Formula; Symmetry; Functional; Result
Tl5BrCl5; C2/m; r2SCAN+rVV10; "energy above hull 106 meV/atom; cohesive energy 2.83 eV/atom; states at Fermi level 0.31 per eV per atom; unenhanced Sommerfeld coefficient 8.1 mJ/(mol K²); density 5.97 g/cm³; formation energy with spin-orbit coupling -0.955 eV/atom"
Mg2Pt3Al; Cmmm; r2SCAN; "energy above hull 0.0 meV/atom; cohesive energy 5.00 eV/atom; states at Fermi level 0.19 per eV per atom; unenhanced Sommerfeld coefficient 2.76 mJ/(mol K²); density 12.14 g/cm³; formation energy with spin-orbit coupling -0.962 eV/atom"
Ga3 Ni2 Y1; #191; r2SCAN; "energy above hull 110 meV/atom; cohesive energy 4.16 eV/atom; states at Fermi level 0.57 per eV per atom; unenhanced Sommerfeld coefficient 7.98 mJ/(mol K²); density 7.32 g/cm³"
LaSc2Zn; Immm; r2SCAN; "energy above hull 92 meV/atom; cohesive energy 3.49 eV/atom; states at Fermi level 1.01 per eV per atom; unenhanced Sommerfeld coefficient 9.56 mJ/(mol K²); density 4.83 g/cm³"
C1 Hf3 P2; #164; r2SCAN; "energy above hull 100 meV/atom; cohesive energy 6.80 eV/atom; states at Fermi level 0.30 per eV per atom; unenhanced Sommerfeld coefficient 4.20 mJ/(mol K²); density 10.55 g/cm³; formation energy with spin-orbit coupling -1.216 eV/atom"
Nb3 Ta4 W1; #123; r2SCAN; "energy above hull 17 meV/atom; cohesive energy 7.40 eV/atom; states at Fermi level 1.19 per eV per atom; unenhanced Sommerfeld coefficient 22.48 mJ/(mol K²); density 13.9 g/cm³; formation energy with spin-orbit coupling -0.017 eV/atom"
Cr1 Mg14 Ni1 O16; #123; r2SCAN+U; "energy above hull 61 meV/atom; states at Fermi level 0.03 per eV per atom; unenhanced Sommerfeld coefficient 2.2 mJ/(mol K²); density 3.92 g/cm³"
Ce1 Ir1 Mn1 O6; #163; r2SCAN+U; "energy above hull 241 meV/atom; states at Fermi level 0.04 per eV per atom; unenhanced Sommerfeld coefficient 0.81 mJ/(mol K²); density 7.28 g/cm³; states at Fermi level with spin-orbit coupling 0.07 per eV per atom"
Gd5Au2Sb; I4/mcm; r2SCAN; "energy above hull 12 meV/atom; cohesive energy 4.50 eV/atom; states at Fermi level 0.91 per eV per atom; unenhanced Sommerfeld coefficient 17.12 mJ/(mol K²); density 9.90 g/cm³; formation energy with spin-orbit coupling -0.838 eV/atom"
Co1 Hf4 S8; #12; r2SCAN; "energy above hull 45 meV/atom; cohesive energy 5.76 eV/atom; states at Fermi level 0.30 per eV per atom; unenhanced Sommerfeld coefficient 9.2 mJ/(mol K²); density 6.55 g/cm³; formation energy with spin-orbit coupling -1.618 eV/atom"
Ge1 Nb1 Rh2; #139; r2SCAN; "energy above hull 67 meV/atom; cohesive energy 5.85 eV/atom; states at Fermi level 0.51 per eV per atom; unenhanced Sommerfeld coefficient 4.84 mJ/(mol K²); density 10.46 g/cm³"
Ga1 La2 Si2; #71; r2SCAN; "energy above hull 134 meV/atom; cohesive energy 4.68 eV/atom; states at Fermi level 0.62 per eV per atom; unenhanced Sommerfeld coefficient 7.35 mJ/(mol K²); density 5.65 g/cm³"
Ba1 Mg1 Pt2 Si2; #164; r2SCAN; "energy above hull 53 meV/atom; cohesive energy 4.95 eV/atom; states at Fermi level 0.41 per eV per atom; unenhanced Sommerfeld coefficient 5.82 mJ/(mol K²); density 8.22 g/cm³; formation energy with spin-orbit coupling -0.856 eV/atom"
Fe2NbSe3; P21/m; r2SCAN+rVV10; "energy above hull 85 meV/atom; cohesive energy 4.69 eV/atom; states at Fermi level 0.18 per eV per atom; unenhanced Sommerfeld coefficient 2.52 mJ/(mol K²); density 5.97 g/cm³"
Mn2 Pd1 Zr3; #123; r2SCAN; "energy above hull 94 meV/atom; cohesive energy 4.84 eV/atom; states at Fermi level 0.74 per eV per atom; unenhanced Sommerfeld coefficient 10.44 mJ/(mol K²); density 7.21 g/cm³"
CaMgZnGa; F-43m; r2SCAN; "energy above hull 80 meV/atom; cohesive energy 2.31 eV/atom; states at Fermi level 0.25 per eV per atom; unenhanced Sommerfeld coefficient 2.36 mJ/(mol K²); density 4.03 g/cm³"
HfNb5C4; C2/m; r2SCAN; "energy above hull 70 meV/atom; cohesive energy 7.55 eV/atom; states at Fermi level 0.37 per eV per atom; unenhanced Sommerfeld coefficient 8.7 mJ/(mol K²); density 8.59 g/cm³; formation energy with spin-orbit coupling -0.651 eV/atom"
Au1 Ni1 P1 Sr1; #129; r2SCAN; "energy above hull 73 meV/atom; cohesive energy 4.11 eV/atom; states at Fermi level 0.49 per eV per atom; unenhanced Sommerfeld coefficient 4.64 mJ/(mol K²); density 7.77 g/cm³; formation energy with spin-orbit coupling -0.801 eV/atom"
Sc2 Te1 Y1; #63; r2SCAN+rVV10; "energy above hull 39 meV/atom; cohesive energy 4.57 eV/atom; states at Fermi level 0.77 per eV per atom; unenhanced Sommerfeld coefficient 7.24 mJ/(mol K²); density 5.02 g/cm³; formation energy with spin-orbit coupling -0.748 eV/atom"
ordered Sr0.5Ca0.5Ag3; #25; r2SCAN; "energy above hull 62 meV/atom; cohesive energy 2.81 eV/atom; states at Fermi level 0.36 per eV per atom; unenhanced Sommerfeld coefficient 3.40 mJ/(mol K²); density 7.07 g/cm³"
Ir1 Pt1 Rh1; #129; r2SCAN; "energy above hull 3 meV/atom; cohesive energy 6.11 eV/atom; states at Fermi level 1.22 per eV per atom; unenhanced Sommerfeld coefficient 8.61 mJ/(mol K²); density 18.85 g/cm³; formation energy with spin-orbit coupling -0.037 eV/atom"
As1 La4 Se1 Te2; #10; r2SCAN+rVV10; "energy above hull 0.0 meV/atom; cohesive energy 5.45 eV/atom; states at Fermi level 0.46 per eV per atom; unenhanced Sommerfeld coefficient 8.80 mJ/(mol K²); density 6.41 g/cm³; formation energy with spin-orbit coupling -1.986 eV/atom"
Ga1 Mg2 Y1; #123; r2SCAN; "energy above hull 114 meV/atom; cohesive energy 2.92 eV/atom; states at Fermi level 0.44 per eV per atom; unenhanced Sommerfeld coefficient 4.12 mJ/(mol K²); density 3.85 g/cm³"
Au10 Sr1 Zn2; #69; r2SCAN; "energy above hull 19 meV/atom; cohesive energy 3.29 eV/atom; states at Fermi level 0.27 per eV per atom; unenhanced Sommerfeld coefficient 8.3 mJ/(mol K²); density 14.91 g/cm³; formation energy with spin-orbit coupling -0.288 eV/atom"
Rh4 Sb1 Sc3; #166; r2SCAN; "energy above hull 43 meV/atom; cohesive energy 5.50 eV/atom; states at Fermi level 0.67 per eV per atom; unenhanced Sommerfeld coefficient 12.64 mJ/(mol K²); density 8.38 g/cm³; formation energy with spin-orbit coupling -0.950 eV/atom"
Cu2 Ga1 Hf2 In1 Pd2; #115; r2SCAN; "energy above hull 56 meV/atom; cohesive energy 4.74 eV/atom; states at Fermi level 0.34 per eV per atom; unenhanced Sommerfeld coefficient 6.48 mJ/(mol K²); density 11.35 g/cm³; formation energy with spin-orbit coupling -0.494 eV/atom"
As1 Sc6 Se2 Te3; #12; r2SCAN; "energy above hull 42 meV/atom; cohesive energy 4.79 eV/atom; states at Fermi level 0.49 per eV per atom; unenhanced Sommerfeld coefficient 13.9 mJ/(mol K²); density 5.35 g/cm³; formation energy with spin-orbit coupling -1.542 eV/atom"
Ga1 Hf1 Mo1; #74; r2SCAN; "energy above hull 60 meV/atom; cohesive energy 5.31 eV/atom; states at Fermi level 0.62 per eV per atom; unenhanced Sommerfeld coefficient 4.38 mJ/(mol K²); density 11.05 g/cm³; formation energy with spin-orbit coupling -0.365 eV/atom"
Ag2 Al1 Cu1 S4; #82; r2SCAN; "energy above hull 86 meV/atom; cohesive energy 3.60 eV/atom; states at Fermi level 0.87 per eV per atom; unenhanced Sommerfeld coefficient 16.48 mJ/(mol K²); density 4.39 g/cm³"
F2 Na1 O2 Re1; #63; r2SCAN; "energy above hull 0.0 meV/atom; cohesive energy 5.01 eV/atom; states at Fermi level 0.20 per eV per atom; unenhanced Sommerfeld coefficient 2.88 mJ/(mol K²); density 5.80 g/cm³; formation energy with spin-orbit coupling -2.325 eV/atom"
As1 Sn2 Ti6; #189; r2SCAN; "energy above hull 0.0 meV/atom; cohesive energy 4.73 eV/atom; states at Fermi level 0.55 per eV per atom; unenhanced Sommerfeld coefficient 11.70 mJ/(mol K²); density 6.18 g/cm³; formation energy with spin-orbit coupling -0.569 eV/atom"
TiIrGe; Ima2; r2SCAN; "energy above hull 7 meV/atom; cohesive energy 6.00 eV/atom; states at Fermi level 0.67 per eV per atom; unenhanced Sommerfeld coefficient 4.71 mJ/(mol K²); density 11.47 g/cm³; formation energy with spin-orbit coupling -0.758 eV/atom"